Crystal & Space group & Method & Lifetime of electrons at 2 eV by G0W0 [fs] & Inelastic mean free path of electrons at 2 eV by G0W0 [nm] & Inelastic mean free path of electrons at 5 eV by G0W0 [nm] & Lifetime of holes at 2 eV by G0W0 [fs] & Inelastic mean free path of holes at 2 eV by G0W0 [nm] \\
\hline
Sr4TlSn3 & Pmm2 & G0W0@r2SCAN & 5.8 & 2.5 & 0.7 & 3.1 & 1.2 \\
HfVSi & P4/nmm & G0W0@r2SCAN & 7.5 & 1.9 & 0.6 & 6.3 & 1.6 \\
rock-salt YS & Fm3̄m & G0W0@r2SCAN & 5.3 & 4.5 & 1.0 & 2.8 & 1.6 \\
Pd₂AgBi & Fm3̄m & G0W0@r2SCAN & 11.2 & 6.2 & 2.6 & 8.9 & 1.8 \\
ScZr₄N₄ & I4/m & G0W0@r2SCAN & 6.7 & 3.05 & 0.5 & 5.1 & 1.6 \\